Computed values

triclinic BeZn$_{3}$HgTe$_{5}$ in P1, no. 1; r²SCAN; unit cell volume: 284.3 Å³; number of formula units Z: 1; volume per atom: 28.43 Å³
rhombohedral Cd$_{5}$S$_{3}$SeTe in R3m, no. 160; MACE-MPA-0 (machine-learned potential); conventional cell volume (hexagonal axes, 30 atoms): 870.3 Å³; volume per atom: 29.01 Å³
SnCdS2 in P4/mmm; MACE-MPA-0 (machine-learned potential); unit cell volume (4 atoms): 91.50 Å³; volume per atom: 22.87 Å³
tetragonal HfCoNiSi$_{2}$ in I-4m2, no. 119; PET-OMat-S (machine-learned potential); volume of the conventional unit cell: 134.4 Å³; number of atoms in the cell: 10
monoclinic CsFeZnP$_{2}$ in P2$_{1}$/c, no. 14; PBE; conventional cell volume: 465.4 Å³; number of formula units Z: 4
monoclinic Zn$_{2}$Sn$_{2}$P$_{3}$Sb in C2, no. 5; SG4; volume of the unit cell (16 atoms): 384.9 Å³
Ti2Pd5 in C2/c; r²SCAN; unit cell volume: 423.5 Å³; number of formula units Z: 4
cubic K$_{2}$TeCl$_{6}$; LDA; unit-cell volume: 943.7 Å³; number of formula units Z: 4; volume per atom: 26.22 Å³
tetragonal MgGeN$_{2}$ in I-42d, no. 122; HSE06; unit-cell volume (Z = 4): 186.9 Å³
RhMoAl2 in P4/mmm; PET-OMat-S (machine-learned potential); cell volume (4 atoms): 57.88 Å³
theta-TaN; PBEsol; volume of the conventional unit cell: 21.30 Å³; number of atoms in the cell: 2; volume per atom: 10.65 Å³
PtCo2NiGe4 in Pm; MACE-MPA-0 (machine-learned potential); conventional cell volume (Z = 1): 113.6 Å³